Computed values

Mo<sub>8</sub>P<sub>5</sub> in Pm / r2SCAN / E_above_hull 31 meV/atom / atomisation energy per atom 5.28 eV per atom / density of states at the Fermi level 0.54 per eV per atom / unrenormalized Sommerfeld coefficient γ<sub>0</sub> 16.4 mJ/(mol K²) / calculated density 8.25 g cm⁻³
Ni<sub>3</sub>CoS<sub>4</sub> in P-43m / r2SCAN / E_above_hull 80 meV/atom / atomisation energy per atom 4.23 eV per atom / density of states at the Fermi level 0.62 per eV per atom / unrenormalized Sommerfeld coefficient γ<sub>0</sub> 11.60 mJ/(mol K²) / calculated density 4.59 g cm⁻³
Mn<sub>2</sub>Th<sub>3</sub>N<sub>6</sub> in I4/mmm / r2SCAN / E_above_hull 0.0 meV/atom / atomisation energy per atom 6.30 eV per atom / density of states at the Fermi level 0.03 per eV per atom / unrenormalized Sommerfeld coefficient γ<sub>0</sub> 0.7 mJ/(mol K²) / calculated density 10.21 g cm⁻³ / ΔH<sub>f</sub> (incl. SOC) -1.480 eV per atom
Hf2V3Ge in P63/mmc / r2SCAN / E_above_hull 41 meV/atom / atomisation energy per atom 5.42 eV per atom / density of states at the Fermi level 0.48 per eV per atom / unrenormalized Sommerfeld coefficient γ<sub>0</sub> 6.84 mJ/(mol K²) / calculated density 9.61 g cm⁻³ / ΔH<sub>f</sub> (incl. SOC) -0.320 eV per atom
CsK2MnCl8 in P2/m / r2SCAN+U+rVV10 / E_above_hull 57 meV/atom / density of states at the Fermi level 0.04 per eV per atom / unrenormalized Sommerfeld coefficient γ<sub>0</sub> 1.3 mJ/(mol K²) / calculated density 2.85 g cm⁻³
Ag<sub>3</sub>Bi<sub>4</sub>O<sub>12</sub> in Im-3 / r2SCAN / E_above_hull 35 meV/atom / atomisation energy per atom 3.44 eV per atom / density of states at the Fermi level 0.24 per eV per atom / unrenormalized Sommerfeld coefficient γ<sub>0</sub> 10.8 mJ/(mol K²) / calculated density 8.08 g cm⁻³ / ΔH<sub>f</sub> (incl. SOC) -0.608 eV per atom
La<sub>3</sub>Pd<sub>2</sub>Ga<sub>9</sub> in Immm / r2SCAN / E_above_hull 57 meV/atom / atomisation energy per atom 3.97 eV per atom / density of states at the Fermi level 0.28 per eV per atom / unrenormalized Sommerfeld coefficient γ<sub>0</sub> 9.1 mJ/(mol K²) / calculated density 7.56 g cm⁻³
Sc<sub>5</sub>As<sub>2</sub>S in Pnma / r2SCAN / E_above_hull 8 meV/atom / atomisation energy per atom 4.96 eV per atom / density of states at the Fermi level 0.62 per eV per atom / unrenormalized Sommerfeld coefficient γ<sub>0</sub> 11.76 mJ/(mol K²) / calculated density 4.46 g cm⁻³
HfZr2Pd4P4 in Pm / r2SCAN / E_above_hull 11 meV/atom / atomisation energy per atom 5.38 eV per atom / density of states at the Fermi level 0.10 per eV per atom / unrenormalized Sommerfeld coefficient γ<sub>0</sub> 2.8 mJ/(mol K²) / calculated density 8.18 g cm⁻³ / ΔH<sub>f</sub> (incl. SOC) -1.045 eV per atom
MgHf2Ag in P4mm / r2SCAN / E_above_hull 8 meV/atom / atomisation energy per atom 4.42 eV per atom / density of states at the Fermi level 0.31 per eV per atom / unrenormalized Sommerfeld coefficient γ<sub>0</sub> 2.96 mJ/(mol K²) / calculated density 9.85 g cm⁻³ / ΔH<sub>f</sub> (incl. SOC) -0.097 eV per atom
Ca<sub>3</sub>PtAu<sub>2</sub> in Cmmm / r2SCAN / E_above_hull 40 meV/atom / atomisation energy per atom 4.00 eV per atom / density of states at the Fermi level 0.53 per eV per atom / unrenormalized Sommerfeld coefficient γ<sub>0</sub> 7.50 mJ/(mol K²) / calculated density 8.70 g cm⁻³ / ΔH<sub>f</sub> (incl. SOC) -0.843 eV per atom
ScMgNi10 in Pmmm / r2SCAN / E_above_hull 72 meV/atom / atomisation energy per atom 4.47 eV per atom / density of states at the Fermi level 0.77 per eV per atom / unrenormalized Sommerfeld coefficient γ<sub>0</sub> 22.0 mJ/(mol K²) / calculated density 7.29 g cm⁻³
ScNi<sub>6</sub>Zn<sub>6</sub> in Immm / r2SCAN / E_above_hull 41 meV/atom / atomisation energy per atom 3.41 eV per atom / density of states at the Fermi level 0.47 per eV per atom / unrenormalized Sommerfeld coefficient γ<sub>0</sub> 14.4 mJ/(mol K²) / calculated density 7.89 g cm⁻³
Na2Mn2RhO6 in C2/m / r2SCAN+U / E_above_hull 27 meV/atom / density of states at the Fermi level 0.28 per eV per atom / unrenormalized Sommerfeld coefficient γ<sub>0</sub> 7.2 mJ/(mol K²) / calculated density 4.71 g cm⁻³
ScNiRhCu in Pmmm / r2SCAN / E_above_hull 56 meV/atom / atomisation energy per atom 4.99 eV per atom / density of states at the Fermi level 0.58 per eV per atom / unrenormalized Sommerfeld coefficient γ<sub>0</sub> 5.44 mJ/(mol K²) / calculated density 8.28 g cm⁻³
Mg8Pt2Au in Immm / r2SCAN / E_above_hull 29 meV/atom / atomisation energy per atom 3.15 eV per atom / density of states at the Fermi level 0.32 per eV per atom / unrenormalized Sommerfeld coefficient γ<sub>0</sub> 8.5 mJ/(mol K²) / calculated density 6.39 g cm⁻³ / ΔH<sub>f</sub> (incl. SOC) -0.553 eV per atom
Ba<sub>2</sub>Pd<sub>2</sub>Al in C2/c / r2SCAN / E_above_hull 29 meV/atom / atomisation energy per atom 3.79 eV per atom / density of states at the Fermi level 0.28 per eV per atom / unrenormalized Sommerfeld coefficient γ<sub>0</sub> 3.25 mJ/(mol K²) / calculated density 6.28 g cm⁻³
La<sub>2</sub>Rh<sub>3</sub>IrSi<sub>4</sub> in P-4m2 / r2SCAN / E_above_hull 47 meV/atom / atomisation energy per atom 6.08 eV per atom / density of states at the Fermi level 0.64 per eV per atom / unrenormalized Sommerfeld coefficient γ<sub>0</sub> 15.0 mJ/(mol K²) / calculated density 8.43 g cm⁻³ / ΔH<sub>f</sub> (incl. SOC) -1.081 eV per atom
SrAuIn<sub>2</sub> in P2<sub>1</sub>/m / r2SCAN / E_above_hull 77 meV/atom / atomisation energy per atom 3.07 eV per atom / density of states at the Fermi level 0.38 per eV per atom / unrenormalized Sommerfeld coefficient γ<sub>0</sub> 3.64 mJ/(mol K²) / calculated density 7.73 g cm⁻³ / ΔH<sub>f</sub> (incl. SOC) -0.572 eV per atom
Mo<sub>12</sub>AlGe<sub>3</sub> in Pmmm / r2SCAN / E_above_hull 0.0 meV/atom / atomisation energy per atom 5.36 eV per atom / density of states at the Fermi level 0.48 per eV per atom / unrenormalized Sommerfeld coefficient γ<sub>0</sub> 18.1 mJ/(mol K²) / calculated density 9.63 g cm⁻³
HfNi<sub>8</sub> in I4/mmm / r2SCAN / E_above_hull 69 meV/atom / atomisation energy per atom 5.00 eV per atom / density of states at the Fermi level 0.93 per eV per atom / unrenormalized Sommerfeld coefficient γ<sub>0</sub> 19.71 mJ/(mol K²) / calculated density 10.42 g cm⁻³ / ΔH<sub>f</sub> (incl. SOC) -0.157 eV per atom
Y<sub>3</sub>CuAu<sub>3</sub> in Imm2 / r2SCAN / E_above_hull 58 meV/atom / atomisation energy per atom 4.56 eV per atom / density of states at the Fermi level 0.61 per eV per atom / unrenormalized Sommerfeld coefficient γ<sub>0</sub> 10.01 mJ/(mol K²) / calculated density 9.74 g cm⁻³ / ΔH<sub>f</sub> (incl. SOC) -0.802 eV per atom
YFe<sub>2</sub>CP in Cmcm / r2SCAN / E_above_hull 115 meV/atom / atomisation energy per atom 5.52 eV per atom / density of states at the Fermi level 0.22 per eV per atom / unrenormalized Sommerfeld coefficient γ<sub>0</sub> 2.60 mJ/(mol K²) / calculated density 6.09 g cm⁻³
Sr4Cu2Mn3O8Se2 in I4/mmm / r2SCAN / E_above_hull 16 meV/atom / atomisation energy per atom 4.97 eV per atom / density of states at the Fermi level 0.20 per eV per atom / unrenormalized Sommerfeld coefficient γ<sub>0</sub> 8.9 mJ/(mol K²) / calculated density 5.77 g cm⁻³